Formula	Symmetry	Method	Magnetisation μ₀M with spins free to rotate [T]	ΔE = E(FM) − E(lowest order, noncollinear included) [meV per magnetic atom]
MgMnGe	#129	DFT (r2SCAN)	0.39	173